Simulation summary

WSeS in P-3m1 was studied in r2SCAN+D4, where its conventional cell volume (Z = 2) equals 116.9 Å³ and its volume per atom equals 19.49 Å³. Within MACE-MPA-0 (machine-learned potential), tetragonal GaNaSiO<sub>4</sub> in I-4, #82 is found to have a volume of the unit cell (14 atoms) of 199.0 Å³ and a volume per atom of 14.22 Å³. hexagonal CdCuLu in P6<sub>3</sub>/mmc, #194 was studied in r2SCAN+SOC, where its cell volume V (Z = 2) equals 118.7 Å³ and its volume per atom equals 19.79 Å³. Within r2SCAN-L, tetragonal Cd<sub>3</sub>MgS<sub>4</sub> in I-42m, #121 is found to have a unit cell volume of 395.3 Å³ and a number of formula units Z of 2.